SnGePbSi₅ (No. 8) | PBEsol | unit cell volume: 383.7 Å³ | number of atoms in the cell: 16
Rb₂GeTe₂S (No. 12) | HSEsol | unit cell volume: 921.6 Å³ | number of formula units Z: 4 | volume per atom: 38.40 Å³
Bi₄Sn₇Te₁₃ (No. 2) | r2SCAN+rVV10 | unit cell volume: 811.7 Å³ | number of atoms in the cell: 24
SrZnSi₂N₄ (No. 182) | r2SCAN | unit cell volume: 212.8 Å³ | number of formula units Z: 2
PbSnO₃ (No. 167) | PET-MAD-S 1.6 (machine-learned potential) | unit cell volume (hexagonal axes, 30 atoms): 406.1 Å³ | volume per atom: 13.54 Å³
Mg3Y3PtCu2 (P-62m) | SevenNet-l3i5 (machine-learned potential) | unit cell volume (9 atoms): 194.1 Å³ | volume per atom: 21.56 Å³
BiSbO₂Te₂ (No. 65) | PBE | unit cell volume: 294.6 Å³ | number of formula units Z: 2
L12 ZrIr₃ (No. 221) | PBE | unit cell volume (Z = 1): 62.60 Å³
Pd15Bi4Sb (P4/mmm) | r2SCAN | unit cell volume: 341.4 Å³ | number of atoms in the cell: 20
ScInTe₃ (No. 166) | r2SCAN+rVV10 | unit cell volume (hexagonal axes, Z = 6): 1009 Å³ | volume per atom: 33.62 Å³
Sc4ZnPb (P-6m2) | SevenNet-0 (machine-learned potential) | unit cell volume (Z = 1): 135.7 Å³
LiPbCl₃ (No. 161) | r2SCAN+rVV10 | unit cell volume (hexagonal axes, 30 atoms): 710.1 Å³